| crystal | space group | theory | result |
|---|---|---|---|
| Mn2VO5 | Pnma | r²SCAN | conventional cell volume (Z = 4) 386.2 Å³; volume per atom 12.07 Å³ |
| Sn2Y | Cmmm, #65 | r²SCAN | conventional cell volume 316.4 Å³; number of formula units Z 4 |
| GaPd2 | P-1, #2 | HSE | conventional cell volume (6 atoms) 88.51 Å³ |
| Sc3Ga3WO12 | R3 | LDA | conventional cell volume (hexagonal axes, 57 atoms) 597.8 Å³ |
| CrF2 | P2_1/c, #14 | vdW-DF3-opt2 | conventional cell volume 78.66 Å³; number of atoms in the cell 6; volume per atom 13.11 Å³ |
| Nb4MoSiP2 | I4/mcm | r²SCAN | conventional cell volume 483.5 Å³; number of atoms in the cell 32 |
| InGa2AlAs4 | Amm2 | r²SCAN | conventional cell volume 386.5 Å³; number of formula units Z 2 |
| AlB2-type ZrB2 | P6/mmm | GGA-PBE | conventional cell volume 30.87 Å³; number of atoms in the cell 3; volume per atom 10.29 Å³ |